First-principles data

As2MoO7 (space group #14) | r²SCAN | net magnetic moment μ 0.00 μ_B/atom
CeIn5Ir (space group #123) | r²SCAN | net magnetic moment μ 0.00 μ_B/atom
Au3Bi4Lu3 (space group #220) | r2SCAN+rVV10 | net magnetic moment μ 0.00 μ_B/atom
LaMn3Ti2 (space group #123) | PBEsol+U | net magnetic moment μ 0.81 μ_B/atom
Ca6MnP5 (space group #193) | r2SCAN+rVV10 | net magnetic moment μ 0.33 μ_B/atom
CoRuO2(BO3) (space group Cc) | r2SCAN+U | net magnetic moment μ 0.00 μ_B/atom
zinc blende GaN | HSE06+D3 | net magnetic moment μ 0.00 μ_B/atom
Cl3MnRb (space group #221) | GGA-PBEsol | net magnetic moment μ 0.00 μ_B/atom
Al3CoTa4 (space group #8) | r²SCAN | net magnetic moment μ 0.28 μ_B/atom
RbPt(SO4)2 (space group P-1) | r²SCAN | net magnetic moment μ 0.00 μ_B/atom
CuMnNi14 (space group #123) | r²SCAN | net magnetic moment μ 0.83 μ_B/atom
Cu3O16P4Sr3 (space group #14) | r2SCAN+U | net magnetic moment μ 0.04 μ_B/atom
ordered CaNdTe0.5Se1.5 (space group #139) | r²SCAN (remark: 4f moments left out) | net magnetic moment μ 0.00 μ_B/atom
Mg8Al11Sn8As27 (space group I-4) | r2SCAN+rVV10 | net magnetic moment μ 0.00 μ_B/atom
Te8Ti3V (space group #166), atomically thin sheet, 2 ML | r²SCAN | net magnetic moment μ 0.14 μ_B/atom
(001)-oriented Cl4CrRb2 surface (space group #139), 7.9 Å slab | GGA-PBEsol | net magnetic moment μ 0.57 μ_B/atom
BiLi2O6Ta (space group #148) | r2SCAN+rVV10 | net magnetic moment μ 0.00 μ_B/atom
Mg3MnPd4 (space group P4/mmm) | r²SCAN | net magnetic moment μ 0.00 μ_B/atom
Mg15Se11Te4 (space group #4) | r²SCAN | net magnetic moment μ 0.00 μ_B/atom
O6RuSnSr2 (space group #12) | r²SCAN | net magnetic moment μ 0.20 μ_B/atom
Al3Mn, film, in (100) orientation,, ca. 9 Å thick, outermost aluminum exchanged for gallium | HISS | net magnetic moment μ 0.73 μ_B/atom
AcNiO6Re (space group #149) | r2SCAN+U | net magnetic moment μ 0.22 μ_B/atom
F5Fr2Mn (space group #123) | r2SCAN+U | net magnetic moment μ 0.00 μ_B/atom
CeNi4Zn (space group #187) | r2SCAN+rVV10 (remark: the magnetic order is undecided) | net magnetic moment μ 0.02 μ_B/atom
Fe3Rh4Si (space group I4/mmm) | r²SCAN | net magnetic moment μ 1.57 μ_B/atom
CoHfIrSc (space group #216), (110) plane strained biaxially by +2% | GGA-PBEsol | net magnetic moment μ 0.21 μ_B/atom
CsRb2MnO4 (space group I-4) | PBEsol+U | net magnetic moment μ 0.25 μ_B/atom
Li7Nb9O18 (space group #194) | r²SCAN | net magnetic moment μ 0.00 μ_B/atom
As2Se6SnTl2 (space group #147) | r2SCAN+rVV10 | net magnetic moment μ 0.00 μ_B/atom
AuFePt6 (space group #139), constrained to the FePt6Cu lattice | GGA-PBEsol | net magnetic moment μ 0.00 μ_B/atom
AgSr8Zn2 (space group #12) | r²SCAN | net magnetic moment μ 0.00 μ_B/atom
FeGeSc2Si (space group #12) | r²SCAN | net magnetic moment μ 0.00 μ_B/atom